Computed values

At the r²SCAN+rVV10 level, CsPu2Cl6 (C2/m) shows a hull distance of 60 meV per atom, an E_coh per atom of 4.19 eV per atom, a crystallographic density Dx of 4.19 g/cm^3 and a formation enthalpy with spin-orbit coupling of -2.363 eV per atom.